Pd9Au2Zn [P4/mmm] by r2SCAN meta-GGA -> mean imaginary part of the interband dielectric function from 800 to 2500 nm 38
HfNb2Pd9 [I4/mmm] by r2SCAN meta-GGA -> mean imaginary part of the interband dielectric function from 800 to 2500 nm 20
Sc2MgPd5 [Pbam] by r2SCAN meta-GGA -> mean imaginary part of the interband dielectric function from 800 to 2500 nm 37
CaRu2P2 [No. 139] by r2SCAN meta-GGA -> mean imaginary part of the interband dielectric function from 800 to 2500 nm 14
Sc2CuSi3 [No. 69] by r2SCAN meta-GGA -> mean imaginary part of the interband dielectric function from 800 to 2500 nm 22
W4B3 [No. 12] by r2SCAN meta-GGA -> mean imaginary part of the interband dielectric function from 800 to 2500 nm 42
Mg3Pt3In [No. 166] by r2SCAN meta-GGA -> mean imaginary part of the interband dielectric function from 800 to 2500 nm 41
BaPdPtSb2 [No. 139] by r²SCAN+rVV10 -> mean imaginary part of the interband dielectric function from 800 to 2500 nm 21